First-principles data

monoclinic ordered MnTe$_{0.5}$Se$_{1.5}$ (Pm) | r2SCAN+rVV10 | modulus of rigidity 17.4 GPa | modulus of elasticity in tension 45.3 GPa | Poisson's ratio 0.30 | mass per unit volume 5.92 g/cc | bulk modulus B 33.4 GPa | universal anisotropy index A^U 2.5
film of RuAl(110) on β-gallia-type Al$_2$O$_3$(100) | r2SCAN+rVV10 (remark: this method failed a lab check: a work of adhesion's change between two substrates) | work of separation W$_{sep}$ 0.640 J/m^2 | min(W$_{sep}$, 2γ_metal) 0.636 J/m^2 | wetting angle θ 140 deg
rhombohedral InO$_3$Sc (R$\bar{3}$), at 600 K | r2SCAN meta-GGA | size of cubic forces relative to harmonic forces in per cent for classical thermal motion 22 | Γ$_{4ph}$ as a percentage of Γ$_{total}$ for heat-carrying phonons 7 | wave-like tunneling share of κ$_L$ in percent 10
trigonal Cl$_6$GaNaPa (P$\bar{3}$1c) | r2SCAN+rVV10 | cell volume per atom 29.3 A^3/atom
tetragonal Pd$_2$SnU$_2$ (P4/mbm) | r2SCAN meta-GGA | elastic modulus c$_{11}$ 134 GPa | elastic modulus c$_{12}$ 71.8 GPa | elastic modulus c$_{13}$ 83.6 GPa | elastic modulus c$_{33}$ 118 GPa | elastic modulus c$_{44}$ 41.1 GPa | elastic modulus c$_{66}$ 38.7 GPa
monoclinic Ge$_5$Se$_2$Sn$_2$Te$_5$ (Cm), Sb$_{\mathrm{Se}}$ defect (next to 6 Ge), 1 in 6 | PET-OMat-S (machine-learned potential) | substitution energy 0.80 eV
PrNi2P2 (I4/mmm) | r2SCAN meta-GGA | 5d orbital population per Pr atom (occupied states) 2.5 | 3d orbital population per Ni atom (occupied states) 8.9 | occupied Ni 3d band center relative to the Fermi level -2.35 eV | 3p orbital population per P atom (occupied states) 3.7 | occupied P 3p band center relative to the Fermi level -4.84 eV
rhombohedral Be$_3$CoCuO$_5$ (R3m), temperature: 300 | r2SCAN+U | c-axis lattice thermal conductivity at room temperature from the Boltzmann transport equation with r2SCAN+U 40.95 W/(m·K)